First-principles data

formula & symmetry & theory & remark & result \\
\hline
trigonal TiV$_3$Sn$_2$Ge$_2$ & P3m1 & r2SCAN meta-GGA & doubtful & volume of the unit cell 144.6 Å³; number of atoms in the cell 8 \\
triclinic KLi$_4$TaO$_5$ & P-1 & MACE-MPA-0 (machine-learned potential) & - & cell volume V (22 atoms) 252.2 Å³ \\
HfNiCuAl & Imm2 & DFT (PBEsol) & - & unit cell volume (8 atoms) 112.2 Å³ \\
monoclinic Sn$_4$HgSe$_5$ & C2/m & DFT (PBEsol) & - & cell volume V (20 atoms) 513.0 Å³ \\
monoclinic Fr$_2$Ga$_2$As$_2$O & C2/m & r2SCAN+rVV10 & - & volume of the unit cell 376.9 Å³; number of atoms in the cell 14; volume per atom 26.92 Å³ \\
triclinic ordered Hf$_{0.75}$Zr$_{0.25}$O$_2$ & P1 & r2SCAN meta-GGA & - & unit-cell volume 137.8 Å³; number of atoms in the cell 12 \\
SnGe3Te4 & Cm & SCAN & - & cell volume 448.8 Å³; number of formula units Z 2 \\
orthorhombic Ca$_2$MgO$_3$ & Immm & BLYP & - & unit cell volume (Z = 2) 155.9 Å³; volume per atom 12.99 Å³ \\
milotaite (PdSbSe) & - & r2SCAN meta-GGA & - & cell volume 260.9 Å³; number of atoms in the cell 12 \\
cubic Pt$_3$Al & Pm-3m & PET-OMat-S (machine-learned potential) & - & unit cell volume (Z = 1) 60.14 Å³ \\
Nb2RuCo3 & R-3m & PET-OMat-S (machine-learned potential) & - & volume of the unit cell (hexagonal axes) 241.9 Å³; number of atoms in the cell 18; volume per atom 13.44 Å³ \\
rhombohedral LiBiO$_3$ & R-3c & PBEsol+D3 & - & conventional cell volume (hexagonal axes) 364.8 Å³; number of atoms in the cell 30; volume per atom 12.16 Å³ \\